r2SCAN shifted to the HSE06 gap + SOC predicts that Ca2MgI6 (P-31m) has a n(0) of 1.98, an electronic part of the relative permittivity (εel) of 3.91, a real refractive index (589 nm) of 2.04, a zero-frequency electronic birefringence Δn(0) of 0.030, a birefringence at 589 nm of 0.036 and an Abbe number (νd) of 22.

r2SCAN+U+rVV10 shifted to the HSE06 gap gives NaTl2VCl6 (C2/m) a n(0) of 1.86, an electronic part of the relative permittivity (εel) of 3.47, a real refractive index (589 nm) of 1.91, a zero-frequency electronic birefringence Δn(0) of 0.048, a birefringence at 589 nm of 0.058 and an Abbe number (νd) of 26.

r2SCAN+rVV10 shifted to the HSE06 gap predicts that RbPt2Se3 (#166) has a n(0) of 2.95, an electronic part of the relative permittivity (εel) of 8.70, a real refractive index (589 nm) of 3.89, a zero-frequency electronic birefringence Δn(0) of 0.653, a birefringence at 589 nm of 1.734 and an absorption threshold for vertical transitions at α = 1 μm⁻¹ of 1.74 eV.

r2SCAN+U shifted to the HSE06 gap gives MgMn2O4 (#74) a n(0) of 2.35, an electronic part of the relative permittivity (εel) of 5.54, a real refractive index (589 nm) of 2.78, a zero-frequency electronic birefringence Δn(0) of 0.088, a birefringence at 589 nm of 0.464 and an absorption threshold for vertical transitions at α = 1 μm⁻¹ of 1.99 eV.

r2SCAN shifted to the HSE06 gap predicts that ordered Rb0.25Na0.75Li3SiO4 (#87) has a n(0) of 1.58, an electronic part of the relative permittivity (εel) of 2.50, a real refractive index (589 nm) of 1.59, a zero-frequency electronic birefringence Δn(0) of 0.008, a birefringence at 589 nm of 0.009 and an Abbe number (νd) of 67.

r2SCAN shifted to the HSE06 gap gives GaTaF6 (#225) a n(0) of 1.46, an electronic part of the relative permittivity (εel) of 2.12, a real refractive index (589 nm) of 1.48, an Abbe number (νd) of 36, an absorption threshold for vertical transitions at α = 1 μm⁻¹ of 5.43 eV and a calculated absorption onset energy minus bandgap of 0.09 eV.

r2SCAN shifted to the HSE06 gap gives Cd5(BO3)3Cl (#8) a n(0) of 1.84, an electronic part of the relative permittivity (εel) of 3.38, a real refractive index (589 nm) of 1.87, a zero-frequency electronic birefringence Δn(0) of 0.064, a birefringence at 589 nm of 0.070 and an Abbe number (νd) of 41.

r2SCAN+U shifted to the HSE06 gap predicts that K2FeAlB2P4O16(OH)2 (#1) has a n(0) of 1.62, an electronic part of the relative permittivity (εel) of 2.62, a real refractive index (589 nm) of 1.64, a zero-frequency electronic birefringence Δn(0) of 0.024, a birefringence at 589 nm of 0.028 and an Abbe number (νd) of 47.

r2SCAN shifted to the HSE06 gap predicts that clinohedrite (CaZnSiO4·H2O) has a n(0) of 1.65, an electronic part of the relative permittivity (εel) of 2.73, a real refractive index (589 nm) of 1.67, a zero-frequency electronic birefringence Δn(0) of 0.005, a birefringence at 589 nm of 0.005 and an Abbe number (νd) of 63. As measured, CaZnSiO4·H2O (Cc) has a refractive index of 1.667 (clinohedrite, at 589 nm, single value for biaxial crystal) and a size of the birefringence of 0.007 (clinohedrite, single crystal, at 589 nm).

r2SCAN shifted to the HSE06 gap gives TbMoO4F (#14) a n(0) of 1.95, an electronic part of the relative permittivity (εel) of 3.81, a real refractive index (589 nm) of 1.99, a zero-frequency electronic birefringence Δn(0) of 0.065, a birefringence at 589 nm of 0.071 and an Abbe number (νd) of 32.

r2SCAN shifted to the HSE06 gap gives Pr4(SeO3)2(SeO4)F6 (#15) a n(0) of 1.77, an electronic part of the relative permittivity (εel) of 3.13, a real refractive index (589 nm) of 1.79, a zero-frequency electronic birefringence Δn(0) of 0.078, a birefringence at 589 nm of 0.084 and an Abbe number (νd) of 51.

r2SCAN+rVV10 shifted to the HSE06 gap gives K2PbPuS4 (#10) a n(0) of 2.51, an electronic part of the relative permittivity (εel) of 6.29, a real refractive index (589 nm) of 2.49, a zero-frequency electronic birefringence Δn(0) of 0.398, a birefringence at 589 nm of 0.395 and an absorption threshold for vertical transitions at α = 1 μm⁻¹ of 1.37 eV.

r2SCAN shifted to the HSE06 gap gives RbCeRuH6 (#216) a n(0) of 2.06, an electronic part of the relative permittivity (εel) of 4.26, a real refractive index (589 nm) of 2.12, an Abbe number (νd) of 24, an absorption threshold for vertical transitions at α = 1 μm⁻¹ of 3.37 eV and a calculated absorption onset energy minus bandgap of 0.18 eV.

r2SCAN+U shifted to the HSE06 gap predicts that LaZnFe2O6 (Pm) has a n(0) of 3.17, an electronic part of the relative permittivity (εel) of 10.1, a real refractive index (589 nm) of 2.21, a zero-frequency electronic birefringence Δn(0) of 1.568, a birefringence at 589 nm of 0.914 and an absorption threshold for vertical transitions at α = 1 μm⁻¹ of 1.23 eV.

r2SCAN+U shifted to the HSE06 gap predicts that CaMn4O6 (P21) has a n(0) of 2.24, an electronic part of the relative permittivity (εel) of 5.03, a real refractive index (589 nm) of 2.59, a zero-frequency electronic birefringence Δn(0) of 0.475, a birefringence at 589 nm of 1.002 and an absorption threshold for vertical transitions at α = 1 μm⁻¹ of 2.21 eV.

r2SCAN shifted to the HSE06 gap + SOC predicts that YBi(PO4)2 (#119) has a n(0) of 1.88, an electronic part of the relative permittivity (εel) of 3.52, a real refractive index (589 nm) of 1.91, a zero-frequency electronic birefringence Δn(0) of 0.085, a birefringence at 589 nm of 0.087 and an Abbe number (νd) of 37.

r2SCAN+U shifted to the HSE06 gap gives Ni3VO4(AsO4) (#12) a n(0) of 2.09, an electronic part of the relative permittivity (εel) of 4.39, a real refractive index (589 nm) of 2.16, a zero-frequency electronic birefringence Δn(0) of 0.054, a birefringence at 589 nm of 0.059 and an Abbe number (νd) of 23.

r2SCAN+rVV10 shifted to the HSE06 gap gives AsS2 (#2) a n(0) of 2.83, an electronic part of the relative permittivity (εel) of 8.01, a real refractive index (589 nm) of 3.19, a zero-frequency electronic birefringence Δn(0) of 0.499, a birefringence at 589 nm of 0.820 and an absorption threshold for vertical transitions at α = 1 μm⁻¹ of 2.49 eV.

r2SCAN shifted to the HSE06 gap predicts that Ba2YbCmO6 (#225) has a n(0) of 4.95, an electronic part of the relative permittivity (εel) of 24.5, an absorption threshold for vertical transitions at α = 1 μm⁻¹ of 0.76 eV, a calculated absorption onset energy minus bandgap of 0.01 eV, an absorption threshold for vertical transitions at α = 10 μm⁻¹ of 0.77 eV and a direct absorption coefficient at 589 nm of 40 per μm.

r2SCAN+rVV10 shifted to the HSE06 gap gives Ba2SeICl (#156) a n(0) of 1.97, an electronic part of the relative permittivity (εel) of 3.89, a real refractive index (589 nm) of 2.04, a zero-frequency electronic birefringence Δn(0) of 0.013, a birefringence at 589 nm of 0.023 and an Abbe number (νd) of 19.

r2SCAN+U shifted to the HSE06 gap predicts that Li4NiRuO6 (#5) has a n(0) of 2.39, an electronic part of the relative permittivity (εel) of 5.69, a real refractive index (589 nm) of 2.64, a zero-frequency electronic birefringence Δn(0) of 0.319, a birefringence at 589 nm of 0.474 and an absorption threshold for vertical transitions at α = 1 μm⁻¹ of 2.56 eV.

r2SCAN+rVV10 shifted to the HSE06 gap predicts that CsBiBe2Cl8 (R-3) has a n(0) of 1.87, an electronic part of the relative permittivity (εel) of 3.50, a real refractive index (589 nm) of 1.92, a zero-frequency electronic birefringence Δn(0) of 0.013, a birefringence at 589 nm of 0.017 and an Abbe number (νd) of 25.

r2SCAN+U shifted to the HSE06 gap gives TiV3Sb2(PO4)6 (#1) a n(0) of 1.84, an electronic part of the relative permittivity (εel) of 3.37, a real refractive index (589 nm) of 1.70, a zero-frequency electronic birefringence Δn(0) of 0.125, a birefringence at 589 nm of 0.234 and an absorption threshold for vertical transitions at α = 1 μm⁻¹ of 1.73 eV.

r2SCAN+rVV10 shifted to the HSE06 gap gives Rb2BiPuTe4 (#10) a n(0) of 2.70, an electronic part of the relative permittivity (εel) of 7.29, a real refractive index (589 nm) of 3.09, a zero-frequency electronic birefringence Δn(0) of 0.324, a birefringence at 589 nm of 0.671 and an absorption threshold for vertical transitions at α = 1 μm⁻¹ of 2.16 eV.

r2SCAN shifted to the HSE06 gap predicts that LiIrAg2H6 (#164) has a n(0) of 2.06, an electronic part of the relative permittivity (εel) of 4.23, a real refractive index (589 nm) of 2.13, a zero-frequency electronic birefringence Δn(0) of 0.246, a birefringence at 589 nm of 0.288 and an absorption threshold for vertical transitions at α = 1 μm⁻¹ of 3.98 eV.

r2SCAN+rVV10 shifted to the HSE06 gap predicts that RbNa2PuI6 (#146) has a n(0) of 1.80, an electronic part of the relative permittivity (εel) of 3.25, a real refractive index (589 nm) of 1.84, a zero-frequency electronic birefringence Δn(0) of 0.008, a birefringence at 589 nm of 0.009 and an Abbe number (νd) of 27.

r2SCAN+rVV10 shifted to the HSE06 gap gives Ba2OIF (Cmme) a n(0) of 1.86, an electronic part of the relative permittivity (εel) of 3.47, a real refractive index (589 nm) of 1.90, a zero-frequency electronic birefringence Δn(0) of 0.047, a birefringence at 589 nm of 0.053 and an Abbe number (νd) of 30.

r2SCAN+U shifted to the HSE06 gap predicts that Na2Mn3Cl8 (#166) has a n(0) of 1.70, an electronic part of the relative permittivity (εel) of 2.90, a real refractive index (589 nm) of 1.73, a zero-frequency electronic birefringence Δn(0) of 0.015, a birefringence at 589 nm of 0.016 and an Abbe number (νd) of 42.

r2SCAN+U+rVV10 shifted to the HSE06 gap predicts that NaTlCo2Cl8 (#2) has a n(0) of 1.95, an electronic part of the relative permittivity (εel) of 3.80, a real refractive index (589 nm) of 2.13, a zero-frequency electronic birefringence Δn(0) of 0.015, a birefringence at 589 nm of 0.054 and an absorption threshold for vertical transitions at α = 1 μm⁻¹ of 2.37 eV.

r2SCAN+U shifted to the HSE06 gap predicts that FeAlO3 (Pnma) has a n(0) of 2.12, an electronic part of the relative permittivity (εel) of 4.49, a real refractive index (589 nm) of 2.20, a zero-frequency electronic birefringence Δn(0) of 0.084, a birefringence at 589 nm of 0.098 and an Abbe number (νd) of 17.

r2SCAN+rVV10 shifted to the HSE06 gap gives Cs2TcI5Cl (#107) a n(0) of 2.23, an electronic part of the relative permittivity (εel) of 4.96, a real refractive index (589 nm) of 2.68, a zero-frequency electronic birefringence Δn(0) of 0.131, a birefringence at 589 nm of 0.321 and an absorption threshold for vertical transitions at α = 1 μm⁻¹ of 2.05 eV.

r2SCAN shifted to the HSE06 gap gives SrMgRu2O8 (#164) a n(0) of 2.04, an electronic part of the relative permittivity (εel) of 4.15, a real refractive index (589 nm) of 2.18, a zero-frequency electronic birefringence Δn(0) of 0.082, a birefringence at 589 nm of 0.149 and an absorption threshold for vertical transitions at α = 1 μm⁻¹ of 2.54 eV.